First-principles data

At the r2SCAN level, BAs₃N (No. 1) shows an E_form of -0.51 eV atom⁻¹.